{"formula": "tetragonal rubidium calcium fluoride", "xc": "r2SCAN+rVV10", "conventional cell volume (Z = 4) [Å³]": 343.8}
{"formula": "CaAuGa", "sg": "Pnma", "xc": "DFT (r2SCAN)", "unit cell volume [Å³]": 254.4, "number of atoms in the cell": 12}
{"formula": "beta-calcium nitride", "xc": "MACE-MPA-0+D3(BJ) (machine-learned potential)", "volume of the unit cell (hexagonal axes, 30 atoms) [Å³]": 529.3}
{"formula": "BaCu2GeS4", "sg": "#152", "xc": "DFT (r2SCAN)", "conventional cell volume (24 atoms) [Å³]": 519.1, "volume per atom [Å³]": 21.63}